First-principles data

1. amorphous Si0.6Al0.4N1.2 on GaN: r2SCAN (remark: a learned potential made the glass) density of the dielectric 2.761 g/cm³, insulator ε∞ 3.922
2. Ag2 Ge1 Si1 Sr1 (space group I4mm, #107), (101) surface plane, terminated by a half layer of Sr, with Ag and Ge beneath: r2SCAN work function Φ 2.52 eV
3. ordered CuAlTe0.5S1.5 (space group C2, #5): r2SCAN dimensionless Fröhlich coupling strength for electrons 0.307, polaron binding energy E_pol (electron) 15 meV, polaron-renormalized electron effective mass 0.29 m0, αh 0.521, E_bind of the hole polaron 26 meV, average energy of the polar longitudinal-optic modes 49 meV
4. Li2HPO3·H2O (space group P21/c): r2SCAN+rVV10 electron effective mass at 12° from [10−1] 1.4 m0, electron effective mass along b 1.8 m0, effective mass of conduction electrons along a direction inclined 28° to the reciprocal lattice vector a* 3.2 m0
5. junction between KTaxSb1−xO3 (x = 0.5) and lanthanum gallate (substrate: LaGaO3(001)): a dielectric-dependent hybrid + SOC hole barrier from KTa0.5Sb0.5O3 into LaGaO3 -0.447 eV, computed bandgap of KTa0.5Sb0.5O3 5.542 eV, computed bandgap of LaGaO3 5.822 eV
6. sodium(110) [Im-3m]/palladium silicide (10-10) [P-62m]: r2SCAN+rVV10 minimum distance across the interface d_min 2.79 Å, Φ(Na) − Φ(Pd2Si) -1.78 eV
7. Bi2 In2 O7 Sr1 (space group R32, #155): MACE-MPA-0 (machine-learned potential) atomic volume 20.7 A^3/atom
8. AcScO2Se (space group P4mm): r2SCAN energy above hull (E_hull) 75 meV atom⁻¹, cohesive energy 6.45 eV atom⁻¹, ρ 6.22 g/cm³, energy of formation including the spin-orbit interaction -3.293 eV atom⁻¹
9. S2 Te1 Zn3 (space group Cc, #9), (33-1) surface plane: r2SCAN E_surf 0.42 J m⁻²
10. Ba3 O11 Te4 (space group P-1, #2), (010) surface plane, Ba-terminated, with O beneath, from the bulk band edges: r2SCAN surface ionization energy 4.82 eV
11. Ru1 Te1 Zr1 (space group F-43m, #216): r2SCAN (remark: signs depend on the cell's orientation) d14 -11.0 pC/N
12. Fe2 Hf3 Ni1 (space group P4/mmm, #123): r2SCAN enthalpy of formation -0.23 eV atom⁻¹